{"formula": "trigonal NbPI", "sg": "#156", "xc": "PBE+D3(BJ)", "cell volume (3 atoms) [Å³]": 65.54, "volume per atom [Å³]": 21.85}
{"formula": "tetragonal Li4Ag2BiSb", "sg": "#115", "xc": "r2SCAN", "cell volume [Å³]": 150.6, "number of formula units Z": 1, "volume per atom [Å³]": 18.82}